## orthorhombic LaMgNiIn3 in Pmma
DFT (r2SCAN) results
electric field gradient (EFG) Vzz at lanthanum nuclei: 5.11 ×10²¹ V/m²
asymmetry parameter of the electric field gradient at La: 0.73
magnitude of e²qQ/h at the La site: 25.4 MHz
maximum lanthanum nuclear quadrupole resonance (NQR) frequency: 5.14 MHz
electric field gradient (EFG) Vzz at magnesium nuclei: -2.09 ×10²¹ V/m²
asymmetry parameter of the electric field gradient at Mg: 0.00

## tetragonal BaIr2Sn2 in I4/mmm
DFT (r2SCAN) results
electric field gradient (EFG) Vzz at barium nuclei: -11.5 ×10²¹ V/m²
asymmetry parameter of the electric field gradient at Ba: 0.00
magnitude of e²qQ/h at the Ba site: 65.7 MHz
maximum barium nuclear quadrupole resonance (NQR) frequency: 32.9 MHz
electric field gradient (EFG) Vzz at tin nuclei: 9.23 ×10²¹ V/m²
asymmetry parameter of the electric field gradient at Sn: 0.00

## hexagonal Sc5Si3 in P6_3/mcm
DFT (r2SCAN) results
electric field gradient (EFG) Vzz at silicon nuclei: 3.27 ×10²¹ V/m²
asymmetry parameter of the electric field gradient at Si: 0.07

## monoclinic Sr2GaNbO6 in C2/m
DFT (r2SCAN) results
electric field gradient (EFG) Vzz at strontium nuclei: -1.46 ×10²¹ V/m²
asymmetry parameter of the electric field gradient at Sr: 0.47
magnitude of e²qQ/h at the Sr site: 10.8 MHz
maximum strontium nuclear quadrupole resonance (NQR) frequency: 1.76 MHz
electric field gradient (EFG) Vzz at gallium nuclei: 0.21 ×10²¹ V/m²
asymmetry parameter of the electric field gradient at Ga: 0.27